DFT-r2SCAN gives the Nb₅ZrC₆(101̄) surface (space group C2/m, #12) a WF of 3.5 eV. DFT-r2SCAN predicts that W₇Ti₂N₁₀ (space group P4/mmm, #123) has a calculated density of 12.10 g/cm^3, a crystal binding energy relative to isolated atoms of 6.70 eV per atom and an electronic density of states at the Fermi level N(EF) of 0.19 per eV per atom. vdW-DF-C09 gives PdRb₂F₃Br (space group Amm2, #38) a calculated Eg of 1.2 eV. r2SCAN+rVV10 predicts that CaMgSe2 (space group R-3m) (temperature: 300) has a c-axis lattice thermal conductivity at 300 K from the Boltzmann transport equation with r2SCAN of 7.47 W/m-K.